We ran r2SCAN+U on K2Co(HPO3)2·2H2O (C2/m) and found that its band gap pressure coefficient is -1.6 meV/GPa, its calculated change in band gap per unit volumetric strain is 0.05 eV, its calculated logarithmic volume derivative of the minimum direct bandgap is 0.04 eV, its logarithmic volume derivative of the magnetic moment is 0.00 and its bulk modulus is 29.9 GPa.